Simulation summary

In₄S₃SeTe₂ (space group R3m, rhombohedral) by r²SCAN+D3(BJ) → cell volume (hexagonal axes) 769.2 Å³, number of atoms in the cell 30
Ni₃Cu (space group P6₃/mmc, hexagonal) by DFT (r2SCAN) → cell volume (Z = 2) 85.84 Å³, volume per atom 10.73 Å³
NbSiC₂ (space group R3m, rhombohedral) by DFT (PBE) → cell volume (hexagonal axes) 148.8 Å³, number of formula units Z 3
MoRu₂Al (space group Fm3̄m, cubic) by DFT (PBEsol) → cell volume 221.6 Å³, number of formula units Z 4